Calculated properties

Task: estimate the r²SCAN result for CLaSi₂W₂ in #123 (remark: metallic, and in good metals electrons carry most of the heat).
Answer: electronic thermal conductivity by Wiedemann Franz at 300 K 19 W/(m K), bulk over shear modulus 1.53, longitudinal sound speed 6.00 km/s, transverse sound speed 3.54 km/s, mean sound speed 3.92 km/s, Debye temperature 460 K and minimum lattice thermal conductivity 1.1 W/(m K)

Task: estimate the r²SCAN result for As₃GaHf₂ in #115 (remark: metallic, and in good metals electrons carry most of the heat).
Answer: electronic thermal conductivity by Wiedemann Franz at 300 K 25 W/(m K), bulk over shear modulus 1.80, longitudinal sound speed 4.62 km/s, transverse sound speed 2.61 km/s, mean sound speed 2.90 km/s, Debye temperature 327 K and minimum lattice thermal conductivity 0.78 W/(m K)

Task: estimate the r²SCAN result for TaNiB in Cmcm (remark: metallic, and in good metals electrons carry most of the heat).
Answer: electronic thermal conductivity by Wiedemann Franz at 300 K 36 W/(m K), bulk over shear modulus 1.66, longitudinal sound speed 6.25 km/s, transverse sound speed 3.61 km/s, mean sound speed 4.01 km/s, Debye temperature 537 K and minimum lattice thermal conductivity 1.5 W/(m K)

Task: estimate the r²SCAN result for TiNiIr in P63/mmc (remark: metallic, and in good metals electrons carry most of the heat).
Answer: electronic thermal conductivity by Wiedemann Franz at 300 K 30 W/(m K), bulk over shear modulus 2.31, longitudinal sound speed 5.62 km/s, transverse sound speed 2.94 km/s, mean sound speed 3.29 km/s, Debye temperature 415 K and minimum lattice thermal conductivity 1.1 W/(m K)

Q: What does r²SCAN give for HfSi₄Zr₃ in #6 (remark: metallic, and in good metals electrons carry most of the heat)?
A: The electronic thermal conductivity by Wiedemann Franz at 300 K is 37 W/(m K), the bulk over shear modulus is 1.51, the longitudinal sound speed is 6.52 km/s, the transverse sound speed is 3.86 km/s, the mean sound speed is 4.28 km/s, the Debye temperature is 491 K and the minimum lattice thermal conductivity is 1.2 W/(m K).

Task: estimate the r²SCAN result for AlAu in #11 (at 300 K) (remark: metallic, and in good metals electrons carry most of the heat; the lattice part leaves out scattering by electrons, so may be too high).
Answer: electronic thermal conductivity by Wiedemann Franz at 300 K (PBEsol) 69 W/(m K), lattice thermal conductivity (a) 3.6 W/(m K), lattice thermal conductivity (b) 2.0 W/(m K) and lattice thermal conductivity (c) 2.0 W/(m K)

Q: What does r²SCAN give for Sc3PdGa5 in P-62m (remark: metallic, and in good metals electrons carry most of the heat)?
A: The electronic thermal conductivity by Wiedemann Franz at 300 K is 25 W/(m K), the bulk over shear modulus is 1.50, the longitudinal sound speed is 5.65 km/s, the transverse sound speed is 3.36 km/s, the mean sound speed is 3.72 km/s, the Debye temperature is 427 K and the minimum lattice thermal conductivity is 1.0 W/(m K).

Q: What does r²SCAN give for cubic Laves phase GdPt₂ (remark: metallic, and in good metals electrons carry most of the heat)?
A: The electronic thermal conductivity by Wiedemann Franz at 300 K (PBEsol) is 19 W/(m K), the bulk over shear modulus is 2.25, the longitudinal sound speed is 4.16 km/s, the transverse sound speed is 2.20 km/s, the mean sound speed is 2.46 km/s, the Debye temperature is 275 K and the minimum lattice thermal conductivity is 0.67 W/(m K).

Task: estimate the r²SCAN result for CaCuAuGe2 in I-4m2 (remark: metallic, and in good metals electrons carry most of the heat).
Answer: electronic thermal conductivity by Wiedemann Franz at 300 K 43 W/(m K), bulk over shear modulus 2.87, longitudinal sound speed 4.02 km/s, transverse sound speed 1.96 km/s, mean sound speed 2.20 km/s, Debye temperature 246 K and minimum lattice thermal conductivity 0.62 W/(m K)

Task: estimate the r²SCAN result for α-CV₂ (remark: metallic, and in good metals electrons carry most of the heat).
Answer: electronic thermal conductivity by Wiedemann Franz at 300 K 15 W/(m K), bulk over shear modulus 2.09, longitudinal sound speed 8.54 km/s, transverse sound speed 4.62 km/s, mean sound speed 5.15 km/s, Debye temperature 694 K and minimum lattice thermal conductivity 2.0 W/(m K)
In experiments on CV2 (phase not stated), the Debye temperature is 490 K (calorimetric, low-temperature specific heat).

Task: estimate the r²SCAN result for Ru₃W in #187 (remark: metallic, and in good metals electrons carry most of the heat).
Answer: electronic thermal conductivity by Wiedemann Franz at 300 K 40 W/(m K), bulk over shear modulus 2.27, longitudinal sound speed 6.03 km/s, transverse sound speed 3.18 km/s, mean sound speed 3.55 km/s, Debye temperature 437 K and minimum lattice thermal conductivity 1.2 W/(m K)

Task: estimate the r²SCAN result for Mo₃Nb₂Ta in #123 (remark: metallic, and in good metals electrons carry most of the heat).
Answer: electronic thermal conductivity by Wiedemann Franz at 300 K 150 W/(m K), bulk over shear modulus 2.97, longitudinal sound speed 5.55 km/s, transverse sound speed 2.68 km/s, mean sound speed 3.01 km/s, Debye temperature 351 K and minimum lattice thermal conductivity 0.93 W/(m K)

Task: estimate the r²SCAN result for GeMg₂Ru in #194 (remark: metallic, and in good metals electrons carry most of the heat).
Answer: electronic thermal conductivity by Wiedemann Franz at 300 K (PBEsol) 24 W/(m K), bulk over shear modulus 1.93, longitudinal sound speed 5.57 km/s, transverse sound speed 3.08 km/s, mean sound speed 3.43 km/s, Debye temperature 394 K and minimum lattice thermal conductivity 0.97 W/(m K)

Task: estimate the r²SCAN result for AuCaSrZn in #38 (remark: metallic, and in good metals electrons carry most of the heat).
Answer: electronic thermal conductivity by Wiedemann Franz at 300 K 31 W/(m K), bulk over shear modulus 2.43, longitudinal sound speed 3.12 km/s, transverse sound speed 1.60 km/s, mean sound speed 1.80 km/s, Debye temperature 176 K and minimum lattice thermal conductivity 0.38 W/(m K)

Q: What does r²SCAN give for Ga₂Hf in #141 (remark: metallic, and in good metals electrons carry most of the heat)?
A: The electronic thermal conductivity by Wiedemann Franz at 300 K is 31 W/(m K), the bulk over shear modulus is 1.60, the longitudinal sound speed is 4.53 km/s, the transverse sound speed is 2.65 km/s, the mean sound speed is 2.94 km/s, the Debye temperature is 339 K and the minimum lattice thermal conductivity is 0.82 W/(m K).

Task: estimate the r²SCAN result for HfTa₂ in #194 (remark: metallic, and in good metals electrons carry most of the heat).
Answer: electronic thermal conductivity by Wiedemann Franz at 300 K 5.6 W/(m K), bulk over shear modulus 5.27, longitudinal sound speed 3.67 km/s, transverse sound speed 1.43 km/s, mean sound speed 1.62 km/s, Debye temperature 178 K and minimum lattice thermal conductivity 0.50 W/(m K)

Task: estimate the r²SCAN result for Al₃CuRh₂ in #123 (remark: metallic, and in good metals electrons carry most of the heat).
Answer: electronic thermal conductivity by Wiedemann Franz at 300 K 110 W/(m K), bulk over shear modulus 1.84, longitudinal sound speed 6.57 km/s, transverse sound speed 3.69 km/s, mean sound speed 4.10 km/s, Debye temperature 518 K and minimum lattice thermal conductivity 1.4 W/(m K)

Q: What does r²SCAN give for Ga₂Pt₂Zn in #164 (remark: metallic, and in good metals electrons carry most of the heat)?
A: The electronic thermal conductivity by Wiedemann Franz at 300 K (PBEsol) is 69 W/(m K), the bulk over shear modulus is 3.26, the longitudinal sound speed is 4.23 km/s, the transverse sound speed is 1.97 km/s, the mean sound speed is 2.22 km/s, the Debye temperature is 262 K and the minimum lattice thermal conductivity is 0.71 W/(m K).

Q: What does r²SCAN give for Ba₂O₄Sc in #139 (remark: metallic, and in good metals electrons carry most of the heat)?
A: The electronic thermal conductivity by Wiedemann Franz at 300 K (PBEsol) is 2.4 W/(m K), the bulk over shear modulus is 2.13, the longitudinal sound speed is 5.34 km/s, the transverse sound speed is 2.87 km/s, the mean sound speed is 3.20 km/s, the Debye temperature is 374 K and the minimum lattice thermal conductivity is 0.95 W/(m K).